Compound	Symmetry	Case	Method	Remark	Result
Cu2SnTe2Se	Imm2	-	r2SCAN+rVV10	-	magnetic moment per atom 0.00 Bohr magnetons per atom
Ca2HfO4	Pbam	Ca_i	r2SCAN with HSE06 band edges	further charges may be stable	ε(2+/+) − Ev 4.47 eV; Ec − ε(2+/+) 1.00 eV
Ga3Si10Th8Zn5	P3m1	compare: mixture	BEEF-vdW	-	energy of formation ΔEf at the BEEF-vdW level -0.528 eV per atom; BEEF-vdW ensemble standard deviation of the formation energy 0.101 eV per atom; spread of ΔE = E − E(competing-phase mixture) 10 meV per atom; ensemble fraction with E < E(competing-phase mixture) 0.00 %
Ga3N3Ta2V4	C2/c	-	r²SCAN	-	mean Bader atomic volume of tantalum 14.0 Å^3; mean Bader atomic volume of vanadium 9.6 Å^3; mean Bader atomic volume of gallium 17.5 Å^3; mean Bader atomic volume of nitrogen 9.8 Å^3
AgLa5Te8	I-4	-	r2SCAN+rVV10	-	mean Bader charge on silver atoms 0.32 e; mean Bader charge on lanthanum atoms 1.70 e; mean Bader charge on tellurium atoms -1.10 e
Fe2Ga2S5	P-3m1	-	r2SCAN+rVV10	-	volume 18.9 Å³/atom
LaScO3(100) [Pnma] covered by RbAu(110) [Pm-3m]	-	-	r2SCAN+rVV10 with HSE06 band edges	-	VBO (RbAu − LaScO3) 2.89 eV; CBO (RbAu − LaScO3) -2.77 eV
V2O3	C2/c	-	r2SCAN+U	-	hole effective mass mh* at 11° from the (100) normal 2.4 m₀; hole mass along the b-axis 11 m₀; effective hole mass along a direction tilted 11° from the c axis 11 m₀
NaNi4O5	P-1	-	r²SCAN	-	shear modulus 92 GPa; Young's modulus of elasticity 235 GPa
H3KNaRb	P2_1/m	-	r²SCAN	-	average electron effective mass 0.61 m₀
Ga2GeTe	I-42d	-	r²SCAN	-	Debye average elastic wave velocity (vm) 2.76 km s⁻¹; maximum speed of sound in any direction 4.53 km s⁻¹; min. single-crystal sound speed (all directions) 2.09 km s⁻¹; longitudinal acoustic impedance of the polycrystalline aggregate 22.8 MRayl; Cahill–Watson–Pohl κL,min at T = 300 K 0.55 W/m·K
Ni21InB20	Pm-3m	-	r²SCAN	-	root-mean-square displacement of Ni along one axis at 298 K 0.073 angstrom; root-mean-square displacement of In along one axis at 298 K 0.105 angstrom; root-mean-square displacement of B along one axis at 298 K 0.067 angstrom
C6H8AgN3O2	P2_1	valence-band holes	HSE06 with spin–orbit coupling	The holes are so heavy that they may hop rather than move in bands, which the calculation assumes	900 K Seebeck coefficient when doped to 1e+18 carriers per cubic centimeter 795 uV/K; 900 K Seebeck coefficient when doped to 1e+19 carriers per cubic centimeter 596 uV/K; 900 K Seebeck coefficient when doped to 1e+20 carriers per cubic centimeter 398 uV/K; 900 K Seebeck coefficient when doped to 1e+21 carriers per cubic centimeter 198 uV/K
As2BGa	R3m	+1% biaxial strain in the (10-10) plane	PBEsol	doubtful: the gap is so narrow that the bands may be crossed or inverted	computed smallest valence-to-conduction band gap at the same k-point 0.241 eV
Ti2Pd8Zn	C2/m	-	r²SCAN	-	EFG tensor eigenvalue Vzz for Ti -0.91 ×10²¹ V/m²; asymmetry parameter of the electric field gradient at Ti 0.28; unsigned quadrupole coupling constant (QCC) of Ti 5.44 MHz; highest NQR transition frequency for Ti 1.16 MHz; EFG tensor eigenvalue Vzz for Zn -2.61 ×10²¹ V/m²; asymmetry parameter of the electric field gradient at Zn 0.16
Mo3Ta	Immm	-	r²SCAN	-	EFG tensor eigenvalue Vzz for Ta -1.93 ×10²¹ V/m²; asymmetry parameter of the electric field gradient at Ta 0.33; unsigned quadrupole coupling constant (QCC) of Ta 148 MHz; highest NQR transition frequency for Ta 31.4 MHz